First-principles data

| Formula | Space group | Method | Result |
|---|---|---|---|
| NiPd3Sn6 | P21/c | r²SCAN | mean net atomic charge of Ni from Bader analysis -0.50 e; mean net atomic charge of Pd from Bader analysis -0.66 e; mean net atomic charge of Sn from Bader analysis 0.41 e |
| Sc2Zr | C2/m | r²SCAN | mean net atomic charge of Sc from Bader analysis 0.78 e; mean net atomic charge of Zr from Bader analysis -1.56 e |
| CaF6NaPu | P3 | r²SCAN+U | mean net atomic charge of Na from Bader analysis 0.91 e; mean net atomic charge of Ca from Bader analysis 1.70 e; mean net atomic charge of Pu from Bader analysis 2.34 e; mean net atomic charge of F from Bader analysis -0.82 e |
| Ag5BiSc6 | Immm | r²SCAN | mean net atomic charge of Sc from Bader analysis 1.51 e; mean net atomic charge of Ag from Bader analysis -1.52 e; mean net atomic charge of Bi from Bader analysis -1.51 e |
| As6CoRu | C2/m | r²SCAN | mean net atomic charge of Co from Bader analysis 0.15 e; mean net atomic charge of Ru from Bader analysis -0.02 e; mean net atomic charge of As from Bader analysis -0.02 e |
| Cl6InPbY | P-31c | r²SCAN+rVV10 | mean net atomic charge of Pb from Bader analysis 1.35 e; mean net atomic charge of Y from Bader analysis 2.17 e; mean net atomic charge of In from Bader analysis 0.85 e; mean net atomic charge of Cl from Bader analysis -0.73 e |
| B2Co2Y | P-1 | r²SCAN | mean net atomic charge of Y from Bader analysis 1.76 e; mean net atomic charge of Co from Bader analysis -0.31 e; mean net atomic charge of B from Bader analysis -0.57 e |
| KPrTe4 | P4/nbm | r²SCAN+rVV10 | mean net atomic charge of K from Bader analysis 0.80 e; mean net atomic charge of Pr from Bader analysis 1.72 e; mean net atomic charge of Te from Bader analysis -0.63 e |